When Ca3PdZn8 (R-3m) is calculated with r2SCAN, the permittivity at 633 nm (ε1) is -17 and the permittivity at 633 nm (ε2) is 18.
We ran r2SCAN on Sr<sub>2</sub>Au<sub>4</sub>Ga<sub>3</sub>Si (P-4m2, No. 115) and found that its permittivity at 633 nm (ε1) is -11 and its permittivity at 633 nm (ε2) is 18.
We ran r2SCAN on Mg<sub>6</sub>Ir<sub>11</sub>B<sub>6</sub> (Pmmm, No. 47) and found that its permittivity at 633 nm (ε1) is 4.8 and its permittivity at 633 nm (ε2) is 18.
When InGa<sub>2</sub>Bi<sub>2</sub> (P4/mbm, No. 127) is calculated with r²SCAN+rVV10, the permittivity at 633 nm (ε1) is -38 and the permittivity at 633 nm (ε2) is 38.
We ran r2SCAN on Ag<sub>2</sub>CuSnS<sub>4</sub> (I-4, No. 82) and found that its permittivity at 633 nm (ε1) is 5.8 and its permittivity at 633 nm (ε2) is 0.89.